DFT results

When Ag2ZnSnS4 (I-4) is calculated with DFT (r2SCAN), the conventional cell volume (16 atoms) is 367.7 Å³.

We ran DFT-PBEsol on GeSi₇C₂ (No. 8) and found that its conventional cell volume is 325.6 Å³ and its number of formula units Z is 2.

We ran DFT (r2SCAN) on NbPO₅ (No. 129) and found that its conventional cell volume (Z = 2) is 169.9 Å³.

When Cs₂OsO₂F₄ (No. 12) is calculated with DFT (r2SCAN), the conventional cell volume (Z = 2) is 338.7 Å³.

We ran TM on CuS (C2/m) (remark: doubtful: it relaxed to a cell whose proportions differ from the given one's by over 8%) and found that its conventional cell volume is 112.0 Å³, its number of formula units Z is 4 and its volume per atom is 14.00 Å³.

We ran DFT-PBEsol on CsCaHF₂ (No. 123) and found that its conventional cell volume (Z = 1) is 91.42 Å³ and its volume per atom is 18.28 Å³.

When Ti2CSb (P63/mmc) is calculated with OFR2, the conventional cell volume (Z = 2) is 118.0 Å³.

When Mg7Al22O40 (Cm) is calculated with DFT (r2SCAN), the conventional cell volume (Z = 2) is 1296 Å³.

When Mo3Cr (Immm) is calculated with DFT (r2SCAN), the conventional cell volume (8 atoms) is 117.3 Å³ and the volume per atom is 14.66 Å³.

When MgZnO₂ (No. 123) is calculated with DFT (LDA), the conventional cell volume is 36.94 Å³, the number of formula units Z is 1 and the volume per atom is 9.235 Å³.

When PtSnSb (P21/c) is calculated with DFT (r2SCAN), the conventional cell volume is 282.5 Å³ and the number of atoms in the cell is 12.

When LiTlZnSe2 (C2/m) is calculated with DFT-PBEsol, the conventional cell volume (20 atoms) is 462.3 Å³.

We ran r2SCAN+U on VMoO₅ (No. 8) and found that its conventional cell volume (14 atoms) is 184.0 Å³.

We ran hybrid DFT (HSE06) on Ca4Al6CrO16 (I-4) and found that its conventional cell volume is 804.6 Å³ and its number of atoms in the cell is 54.

We ran r2SCAN+U on Nd₂CoPtO₆ (No. 14) and found that its conventional cell volume is 246.0 Å³ and its number of formula units Z is 2.

We ran r2SCAN+rVV10 on Ba₃Co(CN)₃ (No. 176) and found that its conventional cell volume (20 atoms) is 405.6 Å³.